[PET-MAD-S 1.6 (machine-learned potential)] Cu3FrS2 (P-3m1, trigonal) (remark: doubtful: it relaxed to a cell whose proportions differ from the given one's by over 8%): bulk modulus = 12 GPa
[SG4] AlGaPSb (Pmc2_1, orthorhombic): bulk modulus = 67 GPa
[PET-OMat, Reuss's bound at 300 K, on a structure that the potential relaxed and DFT didn't] hcp magnesium metal (P6_3/mmc, hexagonal): bulk modulus = 27 GPa [measured: bulk modulus = 35.6 GPa (hcp, 298 K, annealed)]
[r2SCAN+U] HfMn2Se6 (P-3m1, trigonal): bulk modulus = 24 GPa
[r²SCAN] cesium tetrafluoroaluminate (P-62m, hexagonal): bulk modulus = 39 GPa
[PET-OMat-S (machine-learned potential)] ReLaNa2N4 (I-4, tetragonal): bulk modulus = 53 GPa
[GGA-PBEsol] CoRuTa (P6_3/mmc, hexagonal): bulk modulus = 283 GPa
[r2SCAN+rVV10] BiZnBaSb (I4/mmm, tetragonal): bulk modulus = 41 GPa